Calculated properties

Formula, Symmetry, Case, Functional, Remark, Result, experiment
B_Ge at the NiGe(001)/Ge(001) interface, -, 1.03×10¹⁴ per cm², DFT-r2SCAN, another sort of site lies lower; the Fermi level reaches a band edge; an idealized interface; this method failed its lab check, electron barrier height 0.38 eV; ΦBp -0.03 eV, -
SrTaF₇, "P2₁/m, no. 11", Ta_Sr defect, r²SCAN with HSE06 band edges, further charges may be stable, charge-state transition level (+2/+3) referenced to the VBM 5.24 eV; charge-state transition level (+2/+3) under the CBM 2.61 eV; charge-state transition level (+1/+2) referenced to the VBM 6.21 eV, -
CuFeCr₄Se₈, "F-43m, no. 216", at 300 K, DFT-r2SCAN, -, ω at 50% κph accumulation 46 cm⁻¹; ω at 90% κph accumulation 91 cm⁻¹, -
Y2CoC, Immm, -, r²SCAN+rVV10, "metallic, and in good metals electrons carry most of the heat", bulk/shear modulus ratio 1.75; longitudinal sound velocity vL 4.95 km s⁻¹; transverse wave speed cT 2.82 km s⁻¹; vm 3.14 km s⁻¹; Debye characteristic temperature 342 K; amorphous limit of the lattice thermal conductivity 0.79 W m⁻¹ K⁻¹, -
SrBi₂Nb₂O₉ (strontium bismuth niobate), "Cmc2₁, no. 36", -, DFT-r2SCAN, -, formation energy per atom -2.50 eV atom⁻¹, -
Ba₆IrIn₂, "P2₁/c, no. 14", -, DFT-r2SCAN, -, stiffness coefficient c11 22.5 GPa; stiffness coefficient c12 12.1 GPa; stiffness coefficient c13 12.0 GPa; stiffness coefficient c22 18.1 GPa; stiffness coefficient c23 11.3 GPa; stiffness coefficient c33 25.8 GPa, -
Cs2CdGe3S8, P212121, -, DFT-r2SCAN, -, formation energy per atom -0.83 eV atom⁻¹, -
In0.6875Ga0.3125As0.125Sb0.875/InAs0.4375Sb0.5625 on In0.375Al0.625Sb(001), -, -, HSE06 + SOC, a layer has next to no gap, conduction band discontinuity ΔEc (positive if higher in InAs₀.₄₃₇₅Sb₀.₅₆₂₅) -0.243 eV; valence band discontinuity ΔEv (positive if higher in In₀.₆₈₇₅Ga₀.₃₁₂₅As₀.₁₂₅Sb₀.₈₇₅) 0.162 eV; calculated band gap of In₀.₆₈₇₅Ga₀.₃₁₂₅As₀.₁₂₅Sb₀.₈₇₅ 0.099 eV; calculated band gap of InAs₀.₄₃₇₅Sb₀.₅₆₂₅ 0.018 eV, -
copper(II) molybdate-III, -, -, r²SCAN+U+rVV10, -, K0 124 GPa, "bulk modulus 67 GPa (α, second-order Birch-Murnaghan fit, B' fixed at 4, high-pressure powder XRD)"
"tetragonal CdSiAs₂ (101)/cubic GeTe (110) heterointerface, fit 2", -, -, r²SCAN+rVV10 with HSE06 band edges, -, valence band discontinuity ΔEv (positive if higher in CdSiAs₂) -0.772 eV; conduction band discontinuity ΔEc (positive if higher in CdSiAs₂) 0.400 eV, -
Nb₃CN₂, "Immm, no. 71", +1.5% shear strain between [010] and [001], rVV10, -, electronic density of states near the Fermi level (within about 0.2 eV) 0.373 states/eV per atom, -
Sr3LaMg8(PO4)8, P3, (02-21) surface, DFT-r2SCAN, may be polar, surface energy 0.55 J m⁻², -
VMn₃Ir₄, "Pmmm, no. 47", -, DFT-r2SCAN, -, DOS at the Fermi level (SOC included) 0.53 per eV per atom; binding energy per atom relative to free atoms (SOC included) 5.48 eV atom⁻¹, -
amorphous Co71B22Zr7, -, -, DFT-r2SCAN, a learned potential made the glass, specific heat capacity in the harmonic approximation at 500 K 0.464 kJ/(kg K); specific heat capacity in the harmonic approximation at 600 K 0.472 kJ/(kg K), -
NbPdSi, P-62m, -, DFT-PBEsol, without LO-TO splitting, highest Γ-point phonon frequency 377 cm⁻¹, -
ordered BaTe₀.₇₅Se₀.₂₅, "Pmmm, no. 47", at 600 K, r²SCAN+rVV10, -, median phonon mean free path for heat conduction 13 nm; median group speed of heat-conducting phonon modes 1.6 km s⁻¹; median phonon lifetime (heat-carrying modes) 6.8 ps, -
ordered CdSiAs₁.₅P₀.₅, "C2, no. 5", electron transport, HSE06 + SOC, -, "S (900 K, doping 1e+18 cm⁻³) -575 uV/K; S (900 K, doping 1e+19 cm⁻³) -384 uV/K; S (900 K, doping 1e+20 cm⁻³) -229 uV/K; S (900 K, doping 1e+21 cm⁻³) -113 uV/K", -
C26H36Al2Cl6N2, P-1, -, r²SCAN+rVV10, -, hole mass 10° off the ab-plane normal 11 m0; hole mass along an axis tilted 5° from [1−10] 28 m0; hole mass along an axis tilted 12° from [110] 40 m0, -
Ba₂Ca₄TiO₈, "I4/mmm, no. 139", -, LDA+U, -, V/N 15.8 A^3/atom, -
Ta₃VRu, "C2/m, no. 12", -, DFT-r2SCAN, -, "Drude plasma frequency 4.69 eV; RMS Fermi velocity 4.84 ×10⁵ m/s; product of electrical resistivity ρ and carrier mean free path λ 11.7 ×10⁻¹⁶ Ω m²; ωp,min 3.83 eV; highest plasma frequency ωp in any direction 5.72 eV; product of bulk resistivity and mean free path (ρ0λ) along the optimal axis 7.52 ×10⁻¹⁶ Ω m²", -
Ba2NiPdO5, C2/m, -, r²SCAN+U, -, formation energy per atom -1.85 eV atom⁻¹, -
Y₄InTe₃, "Cmmm, no. 65", -, r²SCAN+rVV10, -, formation energy per atom -1.35 eV atom⁻¹, -
Fe₄CoGa, "P4/mmm, no. 123", -, DFT-r2SCAN, -, closest Fe–Co contact distance 2.49 Å; NN Fe–Fe separation 2.49 Å; closest Fe–Ga contact distance 2.51 Å, -
BeZnI₃Br, "P1, no. 1", -, SevenNet-l3i5+D3(BJ) (machine-learned potential), -, formation energy per atom -0.88 eV atom⁻¹, -
Pb₂MoO₄, "P2₁/c, no. 14", -, r²SCAN+U, -, formation energy per atom -1.63 eV atom⁻¹, -
Sc2NiGe3, Cm, -, DFT-r2SCAN, -, stiffness coefficient c46 -28.8 GPa, -
Cu₃O₂(AsO₄), "Cmc2₁, no. 36", -, DFT-r2SCAN, -, Cu 3d electron count per atom (filled states) 9.1; DOS-weighted average of E − E_VBM over occupied Cu 3d states -2.36 eV; As 4s electron count per atom (filled states) 0.6; DOS-weighted average of E − E_VBM over occupied As 4s states -9.51 eV; As 4p electron count per atom (filled states) 1.2; DOS-weighted average of E − E_VBM over occupied As 4p states -5.63 eV, -
Y₄PtAuSe₂, "P2/m, no. 10", -, r²SCAN+rVV10, -, convex hull distance ΔE_hull 76 meV atom⁻¹; E_coh per atom 5.63 eV atom⁻¹; mass density 7.68 g cm⁻³; SOC-corrected formation energy -1.548 eV atom⁻¹, -
β-silicon triboride, -, p-type conduction, r²SCAN + SOC, -, "S (900 K, doping 1e+18 cm⁻³) 721 uV/K; S (900 K, doping 1e+19 cm⁻³) 524 uV/K; S (900 K, doping 1e+20 cm⁻³) 332 uV/K; S (900 K, doping 1e+21 cm⁻³) 171 uV/K", -
Nb₃Ir₂Pd, "P4/mmm, no. 123", -, DFT-r2SCAN, -, color coordinate L* 81; CIELAB a* -2; color parameter b* 1; chroma C* 3, -
LaPd₂Ge₂, "I4/mmm, no. 139", -, DFT-r2SCAN, -, a-axis resistivity at 300 K 42 micro-ohm cm; c-axis resistivity at 300 K 17 micro-ohm cm, -
Mn₂PdO₆, "P-31m, no. 162", at 600 K, r²SCAN+U+rVV10, -, κph 40 W m⁻¹ K⁻¹; isotopically pure lattice thermal conductivity 41 W m⁻¹ K⁻¹; lattice thermal conductivity at a grain size of 100 nm 25 W m⁻¹ K⁻¹; phonon thermal diffusivity 12 mm²/s; volumetric heat capacity at constant volume 3.49 MJ/(m³ K); heat-capacity-weighted anharmonic linewidth-to-frequency ratio in percent 0.74, -